Crystal	Symmetry	Case	measured	Functional	Remark	Result
Sc2ZrSnN	P4/mmm	-	-	DFT-r2SCAN	-	E above hull 92 meV/atom; cohesive energy 5.52 eV per atom; density of states at the Fermi level 0.83 per eV per atom; Sommerfeld parameter γ from the bare DOS at EF 9.80 mJ/(mol K²); ρ_calc 5.86 g/cc; ΔEf with SOC -1.163 eV per atom
OsSiTe	Pmn21	element: Te	-	a learned potential, harmonic, on a structure that the potential relaxed and DFT didn't	-	edge ratio ν_high/ν_low of the lowest-lying vibrational band gap predicted by an ML potential (1 for a gapless spectrum) 1.26; MLIP zero-point energy E_ZPE 39.7 meV/atom; MLIP vibrational entropy S_vib at 298 K 84.9 J/(mol K); average vibrational frequency of Te from a machine-learning potential 165 1/cm; one-dimensional root-mean-square displacement of tellurium at 298 K (MLIP) 0.057 Å
RhLi7	Fm-3m	-	-	PBEsol+DMFT	-	electronic heat capacity coefficient 7.680 mJ/(mol K²)
ordered LaRhSi0.5Ge0.5N	Imma	-	-	PBEsol+DMFT	-	electronic heat capacity coefficient 3.052 mJ/(mol K²)
LuCN2F	Cmcm	-	-	DFT-PBEsol	-	lowest optical phonon frequency at Γ (imaginary shown as negative) 97.92 1/cm; average ε∞ 4.341; directionally averaged linear coefficient of thermal expansion (CTE) at 300 K 11.31 10⁻⁶/K; Grüneisen parameter at 300 K 1.193; Cp (300 K) 89.45 J/(mol K); S(298.15 K) 94.85 J/(mol K)
perovskite-type NdRh3B	-	-	-	DFT-r2SCAN	-	50 K vibrational entropy 14.5 J/(mol K); 100 K vibrational entropy 52.5 J/(mol K); 200 K vibrational entropy 113.5 J/(mol K); 298 K vibrational entropy 155.5 J/(mol K); 600 K vibrational entropy 237.0 J/(mol K); 1000 K vibrational entropy 299.5 J/(mol K)
AmOBr	P4/nmm	-	-	r2SCAN+rVV10	-	constant-volume heat capacity (Cv, 50 K) 27.0 J/(mol K); constant-volume heat capacity (Cv, 100 K) 45.6 J/(mol K); constant-volume heat capacity (Cv, 200 K) 61.8 J/(mol K); constant-volume heat capacity (Cv, 298 K) 67.8 J/(mol K); constant-volume heat capacity (Cv, 600 K) 72.9 J/(mol K); constant-volume heat capacity (Cv, 1000 K) 74.1 J/(mol K)
CaAgAuAl2	Imm2	-	-	DFT-r2SCAN	-	E above hull 99 meV/atom; cohesive energy 3.54 eV per atom; density of states at the Fermi level 0.45 per eV per atom; Sommerfeld parameter γ from the bare DOS at EF 5.30 mJ/(mol K²); ρ_calc 6.46 g/cc; ΔEf with SOC -0.437 eV per atom
ScRhIn5	P4/mmm	-	-	PBEsol+DMFT	-	electronic heat capacity coefficient 5.614 mJ/(mol K²)
Sc2S3	C2/c	-	-	DFT-r2SCAN	-	constant-volume heat capacity (Cv, 50 K) 18.5 J/(mol K); constant-volume heat capacity (Cv, 100 K) 59.0 J/(mol K); constant-volume heat capacity (Cv, 200 K) 99.0 J/(mol K); constant-volume heat capacity (Cv, 298 K) 112.0 J/(mol K); constant-volume heat capacity (Cv, 600 K) 121.5 J/(mol K); constant-volume heat capacity (Cv, 1000 K) 123.5 J/(mol K)
CuMoO4	P-1	-	standard entropy 148.5 J/(mol K)	DFT-r2SCAN	-	50 K vibrational entropy 8.4 J/(mol K); 100 K vibrational entropy 30.0 J/(mol K); 200 K vibrational entropy 76.8 J/(mol K); 298 K vibrational entropy 116.4 J/(mol K); 600 K vibrational entropy 204.6 J/(mol K); 1000 K vibrational entropy 276.6 J/(mol K)
Mn5Pt	Pmmm	-	-	PBEsol+DMFT	-	electronic heat capacity coefficient 24.594 mJ/(mol K²)
Sc2CoGa	Fm-3m	-	-	DFT-r2SCAN	-	E above hull 20 meV/atom; cohesive energy 4.42 eV per atom; density of states at the Fermi level 0.37 per eV per atom; Sommerfeld parameter γ from the bare DOS at EF 3.52 mJ/(mol K²); ρ_calc 5.21 g/cc
HfSiSe	P4/nmm	-	density 8.65 g/cm³ (tetragonal, X-ray density)	r2SCAN+rVV10	-	E above hull 0.0 meV/atom; cohesive energy 5.87 eV per atom; density of states at the Fermi level 0.10 per eV per atom; Sommerfeld parameter γ from the bare DOS at EF 0.72 mJ/(mol K²); ρ_calc 8.79 g/cc; ΔEf with SOC -1.126 eV per atom
V2MoRu	Fm-3m	-	-	DFT-PBEsol	-	lowest optical phonon frequency at Γ (imaginary shown as negative) 200.1 1/cm; directionally averaged linear coefficient of thermal expansion (CTE) at 300 K 6.196 10⁻⁶/K; Grüneisen parameter at 300 K 1.738; Cp (300 K) 93.28 J/(mol K); S(298.15 K) 105.04 J/(mol K)
BaAg6Au6	Immm	-	-	DFT-r2SCAN	-	E above hull 28 meV/atom; cohesive energy 3.28 eV per atom; density of states at the Fermi level 0.25 per eV per atom; Sommerfeld parameter γ from the bare DOS at EF 7.8 mJ/(mol K²); ρ_calc 12.69 g/cc; ΔEf with SOC -0.226 eV per atom
a-Hf24.2W6.8O68.9	-	-	-	r2SCAN+rVV10	a learned potential made the glass	vibrational entropy at 300 K 2.48 k_B per atom; zero-point vibrational energy 69.9 meV/atom
SrIr3Si7	R-3c	-	-	DFT-r2SCAN	-	E above hull 12 meV/atom; cohesive energy 5.68 eV per atom; density of states at the Fermi level 0.25 per eV per atom; Sommerfeld parameter γ from the bare DOS at EF 6.5 mJ/(mol K²); ρ_calc 8.34 g/cc; ΔEf with SOC -0.597 eV per atom
RhAl2In	I-4m2	-	-	PBEsol+DMFT	-	electronic heat capacity coefficient 6.884 mJ/(mol K²)
VSi2	Fm-3m	-	VSi2 (P6222): Sommerfeld coefficient 6.06 mJ/(mol K²) (low-temperature specific heat)	PBEsol+DMFT	-	electronic heat capacity coefficient 12.684 mJ/(mol K²)
ordered Mg0.5Hg0.5Te	P-4m2	-	-	r2SCAN+rVV10	-	constant-volume heat capacity (Cv, 50 K) 24.8 J/(mol K); constant-volume heat capacity (Cv, 100 K) 37.4 J/(mol K); constant-volume heat capacity (Cv, 200 K) 45.8 J/(mol K); constant-volume heat capacity (Cv, 298 K) 47.8 J/(mol K); constant-volume heat capacity (Cv, 600 K) 49.4 J/(mol K); constant-volume heat capacity (Cv, 1000 K) 49.6 J/(mol K)
MnNiRh14	P4/mmm	-	-	DFT-r2SCAN	-	E above hull 27 meV/atom; cohesive energy 5.29 eV per atom; density of states at the Fermi level 1.21 per eV per atom; Sommerfeld parameter γ from the bare DOS at EF 45.6 mJ/(mol K²); ρ_calc 11.88 g/cc
ScPd5Ga	P4/mmm	-	-	DFT-r2SCAN	-	E above hull 47 meV/atom; cohesive energy 4.63 eV per atom; density of states at the Fermi level 0.37 per eV per atom; Sommerfeld parameter γ from the bare DOS at EF 6.16 mJ/(mol K²); ρ_calc 9.59 g/cc
Sr2CuGa3	Fmmm	-	-	DFT-r2SCAN	-	E above hull 48 meV/atom; cohesive energy 3.10 eV per atom; density of states at the Fermi level 0.40 per eV per atom; Sommerfeld parameter γ from the bare DOS at EF 5.64 mJ/(mol K²); ρ_calc 5.02 g/cc
Y2Pt2Au	P4/mbm	-	-	DFT-r2SCAN	-	E above hull 17 meV/atom; cohesive energy 5.77 eV per atom; density of states at the Fermi level 0.53 per eV per atom; Sommerfeld parameter γ from the bare DOS at EF 6.20 mJ/(mol K²); ρ_calc 11.97 g/cc; ΔEf with SOC -1.135 eV per atom
TiMoCo6	P4/mmm	on the lattice of TiMoRu6	-	PBEsol+DMFT	-	electronic heat capacity coefficient 57.712 mJ/(mol K²)
SrCuAu4Sn2	R-3m	-	-	DFT-r2SCAN	-	E above hull 77 meV/atom; cohesive energy 3.56 eV per atom; density of states at the Fermi level 0.27 per eV per atom; Sommerfeld parameter γ from the bare DOS at EF 5.04 mJ/(mol K²); ρ_calc 11.22 g/cc; ΔEf with SOC -0.321 eV per atom
Ag4AsSe4Cl	I-4	temperature: 600	-	PET-MAD, anharmonic (SCPH), on a structure that the potential relaxed and DFT didn't	-	MLP-based SCPH phonon entropy Sph at 600 K 615 J/(mol K); dynamical stabilization temperature (SCPH, machine-learned potential) 0.0 K; MLIP-based SCPH anharmonicity σ at T = 600 K excluding zero-point fluctuations 0.49
K2RaPb4	C2/c	-	-	DFT-r2SCAN	-	E above hull 12 meV/atom; cohesive energy 2.51 eV per atom; density of states at the Fermi level 0.15 per eV per atom; Sommerfeld parameter γ from the bare DOS at EF 2.52 mJ/(mol K²); ρ_calc 6.83 g/cc; ΔEf with SOC -0.483 eV per atom
YSc3P4	Pm-3m	-	-	PET-OMAD-S (machine-learned potential)	-	directionally averaged linear coefficient of thermal expansion (CTE) at 300 K 7.368 10⁻⁶/K; Grüneisen parameter at 300 K 1.117; Cp (300 K) 180.40 J/(mol K); S(298.15 K) 202.16 J/(mol K)
hcp Pb	P63/mmc	started as C2/m	Pb (Fm-3m): linear thermal expansion coefficient 29 10⁻⁶/K (at STP), linear thermal expansion coefficient 29.3 10⁻⁶/K (sheet and pipe); Pb (cubic, Fm-3m): heat capacity 26.44 J/(mol K) (298 K); Pb (fcc, Fm-3m): Grüneisen parameter 2.73; Pb (phase not stated): linear thermal expansion coefficient 29 10⁻⁶/K (273 to 373 K, mean coefficient)	DFT (LDA)	-	lowest optical phonon frequency at Γ (imaginary shown as negative) 27.49 1/cm; directionally averaged linear coefficient of thermal expansion (CTE) at 300 K 24.58 10⁻⁶/K; linear thermal expansion coefficient perpendicular to the c axis at 300 K 25.11 10⁻⁶/K; linear thermal expansion coefficient parallel to the c axis at 300 K 23.52 10⁻⁶/K; Grüneisen parameter at 300 K 2.735; Cp (300 K) 26.69 J/(mol K)
Ca3MoO6	P21/c	-	-	DFT-r2SCAN	-	constant-volume heat capacity (Cv, 50 K) 28 J/(mol K); constant-volume heat capacity (Cv, 100 K) 83 J/(mol K); constant-volume heat capacity (Cv, 200 K) 159 J/(mol K); constant-volume heat capacity (Cv, 298 K) 197 J/(mol K); constant-volume heat capacity (Cv, 600 K) 233 J/(mol K); constant-volume heat capacity (Cv, 1000 K) 243 J/(mol K)